We ran r2SCAN meta-GGA on Pd4Al3 [R-3] and found that its states at the Fermi level is 0.35 per eV per atom. We ran r2SCAN+rVV10 on C12H8Cl2CoN4S2 [P-1] and found that its electron mass (at 4° from [1−10]) is 7.8 m_e and its electron mass (at 15° from c) is 37 m_e.